Task: estimate the vdW-DF-cx result for Ba$_4$Sb$_3$As (P1, triclinic) (remark: doubtful: it includes the strain energy of another functional's geometry).
Answer: excess enthalpy over a mechanical mixture of C2/m BaSb and C2/m BaAs 14.88 meV per atom